Computed values

K4ZnAs2 [R-3m]; r²SCANh; total spin moment per formula unit 0.00 μB
HfZr2Fe4Co5 [P1]; PBEsol (remark: another spin order may be lower); net magnetic moment 10.51 μB per formula unit
KAgMnCl6 [I-4]; r²SCAN+U; total spin moment 0.00 μB per formula unit
calcite-type iron carbonate; vdW-DF2 (remark: in its own antiferromagnetic order); net magnetic moment 0.00 μB per formula unit
Li2HgGeO4 [I-42m]; HSE06; net magnetic moment 0.00 μB/formula unit
Rb9O2 [P2_1/m]; r²SCAN+rVV10; total magnetic moment 0.32 μB per formula unit
Mn3Sn [I4/mmm]; PBEsol (remark: another spin order may be lower); M_tot per f.u. 0.97 Bohr magnetons
La2Ge3Te5Se5 [Pmn2_1]; vdW-DF3-opt2; magnetic moment 0.00 μB/formula unit